Compound	Space group	Case	Functional	Result
Ca2BiVO6	Cmc2_1	N substitutional on O (N(O)), 4a site at (0, 0.05, 0.32)	r²SCAN with HSE06 band edges	number of unpaired electrons in the +2 charge state 1; number of unpaired electrons in the +1 charge state 0.00; number of unpaired electrons in the -1 charge state 0.00
3R-MoSe2	R3m	F substitutional on Se (FSe), 3a site at (0, 0, 0.25)	r²SCAN+rVV10 with HSE06 band edges	number of unpaired electrons in the +1 charge state 0.00; number of unpaired electrons in the 0 charge state 1; number of unpaired electrons in the -1 charge state 0.00